DFT results

TaTiLuO<sub>6</sub>(310) surface [Pna2<sub>1</sub>, no. 33]; r2SCAN; specific surface energy 1.19 J/m²
WSnCdO<sub>6</sub>(100) surface [P4<sub>2</sub>nm, no. 102], 9.7 Å film; LDA (remark: doubtful: it includes the strain energy of another functional's geometry); specific surface energy 1.14 J/m²
Cu<sub>3</sub>Si<sub>2</sub>(10-11) surface [R-3m, no. 166], 9.3 Å film; PET-OMat-S (machine-learned potential); specific surface energy 1.07 J/m²
Sn<sub>3</sub>La<sub>5</sub>O(100) surface [I4/mcm, no. 140], La<sub>2</sub>Sn termination above LaSnO; r2SCAN; specific surface energy 0.83 J/m²
Zn<sub>2</sub>SrK<sub>2</sub>S<sub>4</sub>(010) surface [C2/m, no. 12], 4.0 Å film; PET-OMat-S (machine-learned potential); specific surface energy 0.29 J/m²
Zn<sub>2</sub>Th(10-11) surface [P6/mmm, no. 191]; r²SCAN+rVV10; specific surface energy 1.31 J/m²
SnB<sub>4</sub>S<sub>7</sub>(010) surface [Pmn2<sub>1</sub>, no. 31], Sn termination above B<sub>2</sub>S<sub>2</sub>; r2SCAN; specific surface energy 0.35 J/m²
AuMg<sub>2</sub>O<sub>2</sub>Cl(0001) surface [R-3m, no. 166], another cut; r2SCAN (remark: may be polar); specific surface energy 1.76 J/m²